First-principles data

- amorphous Sb22Te40Se38: r2SCAN+rVV10 (remark: a learned potential made the glass) density 5.47 g/cm³
- Mg₂(BO₃)F [Pnma, no. 62], at T = 600 K: r2SCAN meta-GGA lattice thermal conductivity 5.0 W/(m K), isotopically pure lattice thermal conductivity 5.1 W/(m K), lattice thermal conductivity in 100 nm grains 4.4 W/(m K), lattice thermal diffusivity 1.3 mm²/s, isochoric heat capacity 3.71 MJ/(m³ K), heat capacity weighted anharmonic linewidth percent of frequency 3.6
- Mn₅Rh₆Sn [Immm, no. 71]: r2SCAN meta-GGA formation energy -0.49 eV per atom
- TiCrSi [P-62m]: r2SCAN meta-GGA density 5.11 g/cm³
- Li₂TlAlSe₄ [I-4, no. 82], -2% isotropic strain within the (001) plane: r2SCAN meta-GGA lattice constant a 5.828 Å, lattice constant c 11.68 Å, density 4.697 g/cm³, mean distance to the nearest neighbour 2.461 Å, shortest distance from Li to its first shell of neighbours 2.516 Å, longest distance from Li to its first shell of neighbours 2.540 Å
- HfIr₂Zn [Fm-3m, no. 225]: rVV10 volume 16.2 Å³ per atom
- Na₂BaSiSe₄ [I-42m, no. 121]: r2SCAN meta-GGA formation energy -1.38 eV per atom
- calcium metagermanate (CaGeO₃) [P-1, no. 2]: r2SCAN meta-GGA elastic constant (C24) 15.7 GPa, elastic constant (C25) -1.2 GPa, elastic constant (C26) -1.6 GPa, elastic constant (C34) 10.5 GPa, elastic constant (C35) 1.1 GPa, elastic constant (C36) -2.9 GPa